DFT results

LDA predicts that Pt9Au5GeB2 (space group P31m) has a total spin moment of 0.00 μB per formula unit. r2SCAN+rVV10 gives Cd2Al3S6 (space group I-43m) a total spin moment of 0.00 μB per formula unit. r2SCAN+rVV10 gives CsTbTeCl2 (space group P4/mbm) (remark: 4f moments left out) a total spin moment of 0.00 μB per formula unit. r2SCAN predicts that Sr(NO3)2 (strontium nitrate) (space group Pa-3) has a total spin moment of 0.00 μB per formula unit. r2SCAN gives Li3Cu7P4 (space group R3m) a total spin moment of 0.00 μB per formula unit. HSE06 predicts that La3MnGa3Ge2 (space group P-62m) (remark: not the ground state) has a total spin moment of 3.77 μB per formula unit. LDA+U gives Li2CuW2O8 (space group P-1) (remark: other calculations of this phase find no net moment) a total spin moment of 1.00 μB per formula unit. r2SCANh gives CaPb15Tm8Sb8O48 (space group P1) (remark: 4f moments left out) a total spin moment of 0.00 μB per formula unit. r2SCAN gives PaCo2Ga2 (space group I4/mmm) a total spin moment of 0.00 μB per formula unit. LDA+U gives VF2Cl2 (space group P2/c) a total spin moment of 1.0 μB per formula unit. LDA predicts that NiCu (space group Pmmn) has a total spin moment of 0.17 μB per formula unit. PBEsol predicts that Ni12Ga4B (space group P4/mmm) has a total spin moment of 0.00 μB per formula unit.